Q: What does r²SCAN+rVV10 with HSE06 band edges give for BaMg2Bi2 (0001) [P-3m1]/strontium chloride (111) [Fm-3m]?
A: The E_v(BaMg2Bi2) - E_v(SrCl2) is 4.66 eV and the E_c(BaMg2Bi2) - E_c(SrCl2) is -1.42 eV.

Q: What does r²SCAN+rVV10 with HSE06 band edges give for Ba2HfS4 (001) [I4/mmm]/strontium selenide (100) [Fm-3m]?
A: The E_v(Ba2HfS4) - E_v(SrSe) is -0.369 eV and the E_c(Ba2HfS4) - E_c(SrSe) is -1.69 eV.

Q: What does r²SCAN+rVV10 with HSE06 band edges give for cadmium germanium arsenide (101) [I-42d]/zirconium silicate (100) [I41/amd]?
A: The E_v(CdGeAs2) - E_v(ZrSiO4) is 4.23 eV and the E_c(CdGeAs2) - E_c(ZrSiO4) is -1.80 eV.

Task: estimate the r²SCAN+rVV10 with HSE06 band edges result for Fdd2 Ba3P4(110) on Fm-3m CrN(100).
Answer: E_v(Ba3P4) - E_v(CrN) 0.62 eV and E_c(Ba3P4) - E_c(CrN) 0.07 eV

Q: What does r²SCAN+rVV10 with HSE06 band edges give for neodymium oxyselenide (0001) [P-3m1]/Hf2N2S (0001) [P-3m1] (remark: 4f levels left out)?
A: The E_v(Nd2O2Se) - E_v(Hf2N2S) is -0.47 eV and the E_c(Nd2O2Se) - E_c(Hf2N2S) is 0.77 eV.

Task: estimate the r²SCAN+rVV10 with HSE06 band edges result for Ba3P2O8 (0001) [R-3m]/barium titanate (100) [Amm2].
Answer: E_v(Ba3P2O8) - E_v(BaTiO3) -0.698 eV and E_c(Ba3P2O8) - E_c(BaTiO3) 2.85 eV

Task: estimate the r²SCAN+rVV10 with HSE06 band edges result for Cc Cu2SiS3(010) on F-43m NbFeSb(110).
Answer: E_v(Cu2SiS3) - E_v(NbFeSb) -0.33 eV and E_c(Cu2SiS3) - E_c(NbFeSb) 0.92 eV

Q: What does r²SCAN+rVV10 with HSE06 band edges give for magnesium molybdate (110) [C2/m]/barium peroxide (110) [I4/mmm]?
A: The E_v(MgMoO4) - E_v(BaO2) is -2.19 eV and the E_c(MgMoO4) - E_c(BaO2) is -0.93 eV.

Task: estimate the r²SCAN+rVV10 with HSE06 band edges result for strontium titanate (110) [Pm-3m]/lanthanum tantalate (100) [P21/c].
Answer: E_v(SrTiO3) - E_v(LaTaO4) 0.110 eV and E_c(SrTiO3) - E_c(LaTaO4) -1.55 eV

Q: What does r²SCAN+rVV10 with HSE06 band edges give for gallium germanium telluride (0001) [R-3m]/Ag3AsSe3 (11-20) [R3c]?
A: The E_v(GaGeTe) - E_v(Ag3AsSe3) is -0.261 eV and the E_c(GaGeTe) - E_c(Ag3AsSe3) is -0.804 eV.

Task: estimate the r²SCAN+rVV10 with HSE06 band edges result for I-42m Ag2ZnSnS4(001) on P4/nmm WO3(001).
Answer: E_v(Ag2ZnSnS4) - E_v(WO3) 1.71 eV and E_c(Ag2ZnSnS4) - E_c(WO3) 1.38 eV

Task: estimate the r²SCAN+rVV10 with HSE06 band edges result for Pnma Sr2Ge(100) on Fd-3m Si(100).
Answer: E_v(Sr2Ge) - E_v(Si) 0.453 eV and E_c(Sr2Ge) - E_c(Si) 0.121 eV